First-principles data

cubic GaAs (110)/orthorhombic CaZrO3 (100) interface | r2SCAN+rVV10 with HSE06 band edges | valence band offset E_v(GaAs) − E_v(CaZrO3) 3.58 eV | conduction band offset E_c(GaAs) − E_c(CaZrO3) -0.745 eV
Sr5Ag2Zn (space group I4/mcm) | r²SCAN | stiffness coefficient c11 37.6 GPa | stiffness coefficient c12 15.9 GPa | stiffness coefficient c13 17.3 GPa | stiffness coefficient c33 31.4 GPa | stiffness coefficient c44 12.7 GPa | stiffness coefficient c66 13.4 GPa
Cs(H3PO4)(H2PO4) (space group P21/c) | r²SCAN | pressure derivative of the band gap 230 meV/GPa | theoretical hydrostatic deformation potential of the gap (dE_g/dlnV) -3.71 eV | theoretical rate of change of the minimum vertical gap with the natural logarithm of volume -3.99 eV | B 16.1 GPa
ZnCo2O4 (space group P2/m) | r²SCAN | E_f -1.32 eV atom⁻¹
La3AgSnSe7 (space group P63) | r2SCAN + SOC | spin-orbit split-off energy 0.34 eV | spin-orbit-induced spin splitting in the valence band 12 meV | valence-band spin-splitting coefficient α 0.22 eV Å | SOC-induced conduction-band spin splitting 3 meV
Tl5Se2Cl (space group P4/ncc) | r2SCAN+rVV10 | effective hole mass parallel to the ab plane 0.37 m₀ | hole effective mass along [001] 0.16 m₀
AsTeS2 (space group P1) | r2SCAN+rVV10 | calculated density 3.81 g cm⁻³ | decomposition energy ΔE_d (compound minus competing phases) 63 meV atom⁻¹ | cohesion energy 2.97 eV atom⁻¹
HfZrLiZn (space group P4mm) | GGA-PBEsol | density of states within about 0.2 eV of the Fermi energy 0.945 states/eV per atom | average Fermi velocity 2.464 10⁵ m/s | Voigt–Reuss–Hill shear modulus 31.32 GPa | E_VRH 83.95 GPa | elastic modulus C11 109.6 GPa | elastic modulus C12 82.30 GPa